First-principles data

Task: estimate the r2SCAN result for Ag4S3O3 [P1, no. 1].
Answer: cell volume per atom 16.8 Å3/atom